Calculated properties

Q: What does r2SCAN give for Hf2N2Se in P-3m1, #164?
A: The bulk modulus is 168 GPa.

Q: What does r2SCAN+U+rVV10 give for NiPt2F11 in Ibam, #72?
A: The field gradient Vzz (Ni) is 5.96 ×10²¹ V/m², the field gradient's asymmetry (Ni) is 0.03, the quadrupole coupling size (Ni) is 23.3 MHz and the highest NQR line (Ni) is 11.7 MHz.

Task: estimate the r2SCAN result for the (102) facet of CaAg2Bi2 in P4/nmm, #129.
Answer: work function 3.86 eV

Task: estimate the r2SCAN with spin–orbit coupling result for electrons in CuCdGaS3 in Cm (remark: The undoped crystal's own electrons and holes change the coefficient by 10 μV/K or more up to 10¹⁸ per cm³ at 900 K, and the second set's often at heavier doping and lower temperature too. Those values hang on the gap, and on giving electrons and holes the same relaxation time. r2SCAN usually makes a gap too narrow. HSE06 gives these bands a gap of 1.42 eV).
Answer: highest power factor over relaxation time (300 K) 1.5 ×10¹⁰ W/(m K² s), highest power factor over relaxation time (600 K) 4.1 ×10¹⁰ W/(m K² s) and highest power factor over relaxation time (900 K) 7.8 ×10¹⁰ W/(m K² s)

Task: estimate the SOGGA result for SnSi3C2Ge2 in Pmm2, #25.
Answer: volume 16.1 Å³/atom

Task: estimate the r2SCAN result for Sr2Ga3 in Fdd2.
Answer: volume 26.2 Å³/atom

Q: What does r2SCAN+rVV10 give for the 2D heterostructure HfSeS/InSe?
A: The binding energy is 12.66 meV/Å², the spacing is 3.403 Å and the interface dipole is 0.042 eV.

Q: What does PBEsol give for I(Te) in Sr2OTe in P4/nmm, #129 (1 out of 8)?
A: The computed widest gap near the Fermi level is 1.848 eV and the computed gap between filled and empty levels is 0.000 eV.

Q: What does PBE0 give for pyrochlore Y2Hf2O7 in Fd-3m, #227?
A: The net moment is 0.00 μB/atom.

Q: What does r2SCAN give for NbSiP in I4/mmm, #139?
A: The field gradient Vzz (Nb) is 1.32 ×10²¹ V/m², the field gradient's asymmetry (Nb) is 0.00, the quadrupole coupling size (Nb) is 10.2 MHz, the highest NQR line (Nb) is 1.70 MHz, the field gradient Vzz (Si) is -3.57 ×10²¹ V/m² and the field gradient's asymmetry (Si) is 0.00.

Task: estimate the r2SCAN+U+rVV10 result for BiCuNi2O6 in P21/c.
Answer: density 7.55 g/cm³ and energy above competing phases 87 meV/atom

Q: What does HSE06 give for MgZn2BeO4 in I-42m, #121?
A: The computed band gap is 3.99 eV.

Q: What does HSE06 give for Rb4MgCl6 in R-3c, #167?
A: The computed band gap is 6.24 eV.

Task: estimate the PET-OMat-S (machine-learned potential) result for NbNiGe in P-62m.
Answer: elastic Debye temperature 369.3 K

Task: estimate the r2SCAN result for Mn2FeAl in P4/mmm, #123 (cell parameters taken from Mn2FeGa) (remark: doubtful: it relaxed to a cell whose proportions differ from the given one's by over 8%).
Answer: lowest optical phonon at the zone centre (negative if imaginary) 224.5 cm⁻¹

Task: estimate the r2SCAN with HSE06's shift result for amorphous Si0.46Te0.31S0.23 (remark: a learned potential made the glass).
Answer: refractive index at 1550 nm 2.786

Q: What does HSE06 give for Sc2ZnAl in P4/mmm, #123?
A: The lowest optical phonon at the zone centre (negative if imaginary) is 154.1 cm⁻¹.

Task: estimate the r2SCAN with spin–orbit coupling result for holes in the valence band of ZrTiO4 in I4_1/a, #88.
Answer: Seebeck coefficient at 900 K (doping 1e+18 per cm³) 841 μV/K, Seebeck coefficient at 900 K (doping 1e+19 per cm³) 643 μV/K, Seebeck coefficient at 900 K (doping 1e+20 per cm³) 445 μV/K and Seebeck coefficient at 900 K (doping 1e+21 per cm³) 252 μV/K

Task: estimate the r2SCAN result for BaSbAsO6 in P312, #149 (evaluated at temperature T = 600 K).
Answer: median free path (heat carriers) 12 nm, median speed (heat carriers) 2.8 km/s and median lifetime (heat carriers) 5.0 ps

Q: What does HSE06 give for the (010) surface of Mg2PN3 in Cmc21 (ending in N over Mg2P, from the bulk band edges)?
A: The surface electron affinity is 0.38 eV.

Q: What does r2SCAN give for La16RhSi11 in P-4?
A: The computed band gap is 0.00 eV.

Q: What does r2SCAN+rVV10 give for Rb2LiCuCl4 in Fddd, #70?
A: The quadrupole coupling size (Li) is 0.0086 MHz, the highest NQR line (Li) is 0.0043 MHz, the field gradient Vzz (Cu) is -1.05 ×10²¹ V/m², the field gradient's asymmetry (Cu) is 0.21, the quadrupole coupling size (Cu) is 5.58 MHz and the highest NQR line (Cu) is 2.81 MHz.

Task: estimate the r2SCAN result for Zn(In) (site 2 of 2) in RbScIn2Cl6 in R3, #146 (1 out of 6).
Answer: net spin moment of the cell 1 μB and largest spin moment on one atom 0.341 μB

Q: What does r2SCAN give for VFe5Al2 in I4/mmm, #139?
A: The magnetisation is 1.26 T and the spin polarisation at Fermi level is -11 %.